First-principles data

## Al<sub>8</sub>Ti in No. 139
PBE results
magnetic moment: 0.00 μB/formula unit

## TiCrSr<sub>2</sub>O<sub>6</sub> in No. 225
r2SCAN+rVV10 results
remark: other calculations of this phase find no net moment
net magnetic moment: 2.0 μB/formula unit

## CoScH<sub>6</sub> in No. 166
r²SCAN results
total spin moment: 0.00 μB per formula unit

## IrCo2NiAl4 in Pmm2
WC results
remark: another spin order may be lower
total magnetic moment: 0.74 μB per formula unit

## FePd6Ni in P4/mmm
optB86b-vdW results
total magnetic moment: 5.58 μB/formula unit

## CoPtHf<sub>4</sub> in No. 123
PBEsol results
remark: another spin order may be lower
net magnetic moment: 0.51 μB per formula unit

## Mn4TiSnO8 in I-4m2
r²SCAN results
net moment per formula unit: 0.00 μB

## Cu<sub>5</sub>KS<sub>3</sub> in No. 51
r2SCAN+rVV10 results
total magnetic moment per formula unit: 0.00 μB

## MgLu<sub>2</sub>GeO<sub>6</sub> in No. 14
HSE06 results
net magnetic moment: 0.00 μB per formula unit

## Zn<sub>8</sub>Sb<sub>15</sub>IF<sub>64</sub> in No. 8
rev-vdW-DF2 results
total magnetic moment: 0.00 μB/formula unit

## Ti2MnPd9 in P4/mmm
r²SCAN results
total magnetic moment per formula unit: 4.41 μB

## GaBiTeO<sub>6</sub> in No. 163
r2SCAN+rVV10 results
magnetic moment per formula unit: 0.00 μB

## Bi<sub>2</sub>Sr<sub>4</sub>O in No. 139
r²SCAN results
magnetic moment: 0.00 μB/formula unit

## LaAc4Pt4 in C2/m
r²SCAN results
remark: the magnetic order is undecided
total spin moment: 0.28 μB per formula unit

## GaNiO<sub>3</sub> in No. 73
r2SCAN+U results
net moment per formula unit: 1.0 μB

## Cr<sub>2</sub>KF<sub>6</sub> in No. 99
r2SCAN+U results
magnetic moment: 7.00 μB/formula unit

## Zn<sub>12</sub>Co<sub>4</sub>Fe<sub>9</sub> in No. 139
r²SCAN results
magnetic moment: 32.72 μB/formula unit

## AuAg<sub>3</sub>O<sub>2</sub> in No. 166
r²SCAN results
magnetic moment: 0.00 μB per formula unit

## Sr2YNbO6 in P21/c
r²SCAN results
magnetic moment per formula unit: 0.00 μB

## Zr<sub>4</sub>ZnCa<sub>23</sub>O<sub>32</sub> in No. 38
r2SCAN0 results
magnetic moment: 0.00 μB per formula unit

## HfLi<sub>2</sub>TeO<sub>6</sub> in No. 146
r²SCAN results
total spin moment per formula unit: 0.00 μB

## SnHf<sub>3</sub>O<sub>8</sub> in No. 65
r²SCAN results
total magnetic moment per formula unit: 0.00 μB

## V2Pt2Se5Te3 in P3m1
rev-vdW-DF2 results
remark: another spin order may be lower
magnetic moment per formula unit: 2.74 μB

## AlFe<sub>7</sub>Mn<sub>2</sub>Ba<sub>2</sub>O<sub>16</sub> in No. 3
r2SCAN+U results
net moment: 0.00 μB/formula unit